DFT results

Q: What does r²SCAN give for orthorhombic LaOsRhB2 [F222]?
A: The permittivity at 633 nm (ε1) is 13 and the permittivity at 633 nm (ε2) is 18.

Q: What does r²SCAN give for tetragonal TiNi9Ge2 [P4/mmm]?
A: The permittivity at 633 nm (ε1) is -11 and the permittivity at 633 nm (ε2) is 28.